Calculated properties

1. LaAu2B2 (I4/mmm): PBEsol energy of formation -0.12 eV per atom
2. rhombohedral Li3Ga4 (R3m): PBEsol logarithmic mean energy of the phonons that couple 17.5 meV, London penetration depth without defects 41 nm, coherence length without defects 4040 nm, product of λ and the phonons' mean square energy 199 meV²